LaFeN3 (P-1)
functional: DFT-r2SCAN
B/G: 2.34
longitudinal wave velocity: 5.44 km s⁻¹
sound velocity vT (shear mode): 2.84 km s⁻¹
mean sound velocity vm: 3.18 km s⁻¹
Debye temperature θD: 400 K
κph,min: 1.1 W m⁻¹ K⁻¹

CuNb3N (Cmcm, #63)
functional: DFT-r2SCAN
remark: metallic, and in good metals electrons carry most of the heat
B/G: 2.72
longitudinal wave velocity: 6.29 km s⁻¹
sound velocity vT (shear mode): 3.12 km s⁻¹
mean sound velocity vm: 3.51 km s⁻¹
Debye temperature θD: 432 K
κph,min: 1.2 W m⁻¹ K⁻¹

Zr4PS5 (C2/m, #12)
functional: DFT-r2SCAN
remark: metallic, and in good metals electrons carry most of the heat
B/G: 1.63
longitudinal wave velocity: 5.65 km s⁻¹
sound velocity vT (shear mode): 3.28 km s⁻¹
mean sound velocity vm: 3.64 km s⁻¹
Debye temperature θD: 392 K
κph,min: 0.89 W m⁻¹ K⁻¹

TiZrPb2O6 (R3, #146)
functional: DFT-r2SCAN
B/G: 2.86
longitudinal wave velocity: 4.12 km s⁻¹
sound velocity vT (shear mode): 2.01 km s⁻¹
mean sound velocity vm: 2.26 km s⁻¹
Debye temperature θD: 282 K
κph,min: 0.79 W m⁻¹ K⁻¹

ZrMnGe2 (Pbam)
functional: DFT-r2SCAN
remark: metallic, and in good metals electrons carry most of the heat
B/G: 1.15
longitudinal wave velocity: 5.17 km s⁻¹
sound velocity vT (shear mode): 3.28 km s⁻¹
mean sound velocity vm: 3.61 km s⁻¹
Debye temperature θD: 422 K
κph,min: 1.0 W m⁻¹ K⁻¹

CoBi3 (P21/c)
functional: r2SCAN+rVV10
remark: metallic, and in good metals electrons carry most of the heat
B/G: 3.10
longitudinal wave velocity: 2.04 km s⁻¹
sound velocity vT (shear mode): 0.97 km s⁻¹
mean sound velocity vm: 1.09 km s⁻¹
Debye temperature θD: 109 K
κph,min: 0.25 W m⁻¹ K⁻¹

Co4La8Sr (I4/m, #87)
functional: DFT-r2SCAN
remark: metallic, and in good metals electrons carry most of the heat
B/G: 3.71
longitudinal wave velocity: 2.61 km s⁻¹
sound velocity vT (shear mode): 1.16 km s⁻¹
mean sound velocity vm: 1.31 km s⁻¹
Debye temperature θD: 123 K
κph,min: 0.27 W m⁻¹ K⁻¹

LaIr2Sn2 (P4/nmm)
functional: DFT-r2SCAN
remark: metallic, and in good metals electrons carry most of the heat
B/G: 3.56
longitudinal wave velocity: 4.05 km s⁻¹
sound velocity vT (shear mode): 1.83 km s⁻¹
mean sound velocity vm: 2.06 km s⁻¹
Debye temperature θD: 219 K
κph,min: 0.55 W m⁻¹ K⁻¹

SnAgF6 (P-1, #2)
functional: DFT-r2SCAN
B/G: 1.65
longitudinal wave velocity: 2.92 km s⁻¹
sound velocity vT (shear mode): 1.69 km s⁻¹
mean sound velocity vm: 1.88 km s⁻¹
Debye temperature θD: 229 K
κph,min: 0.59 W m⁻¹ K⁻¹

InYTe2 (R3m, #160)
functional: r2SCAN+rVV10
B/G: 1.80
longitudinal wave velocity: 3.20 km s⁻¹
sound velocity vT (shear mode): 1.81 km s⁻¹
mean sound velocity vm: 2.01 km s⁻¹
Debye temperature θD: 185 K
κph,min: 0.36 W m⁻¹ K⁻¹

C7H4N2F2 (P-1)
functional: r2SCAN+rVV10
B/G: 2.67
longitudinal wave velocity: 3.57 km s⁻¹
sound velocity vT (shear mode): 1.78 km s⁻¹
mean sound velocity vm: 2.00 km s⁻¹
Debye temperature θD: 273 K
κph,min: 0.83 W m⁻¹ K⁻¹

Co8V (I4/mmm, #139)
functional: DFT-r2SCAN
remark: metallic, and in good metals electrons carry most of the heat
B/G: 1.80
longitudinal wave velocity: 6.27 km s⁻¹
sound velocity vT (shear mode): 3.54 km s⁻¹
mean sound velocity vm: 3.94 km s⁻¹
Debye temperature θD: 527 K
κph,min: 1.5 W m⁻¹ K⁻¹

C10H5F3N4S (P-1, #2)
functional: r2SCAN+rVV10
B/G: 2.06
longitudinal wave velocity: 3.63 km s⁻¹
sound velocity vT (shear mode): 1.97 km s⁻¹
mean sound velocity vm: 2.19 km s⁻¹
Debye temperature θD: 297 K
κph,min: 0.87 W m⁻¹ K⁻¹

LiPaCl6 (C2/m)
functional: r2SCAN+rVV10
B/G: 1.64
longitudinal wave velocity: 2.83 km s⁻¹
sound velocity vT (shear mode): 1.64 km s⁻¹
mean sound velocity vm: 1.82 km s⁻¹
Debye temperature θD: 182 K
κph,min: 0.38 W m⁻¹ K⁻¹

SnScCa (P4/nmm, #129)
functional: DFT-r2SCAN
remark: metallic, and in good metals electrons carry most of the heat
B/G: 1.51
longitudinal wave velocity: 4.73 km s⁻¹
sound velocity vT (shear mode): 2.81 km s⁻¹
mean sound velocity vm: 3.11 km s⁻¹
Debye temperature θD: 303 K
κph,min: 0.62 W m⁻¹ K⁻¹

SnAu2BaS4 (I222, #23)
functional: r2SCAN+rVV10
B/G: 3.00
longitudinal wave velocity: 2.86 km s⁻¹
sound velocity vT (shear mode): 1.38 km s⁻¹
mean sound velocity vm: 1.55 km s⁻¹
Debye temperature θD: 155 K
κph,min: 0.36 W m⁻¹ K⁻¹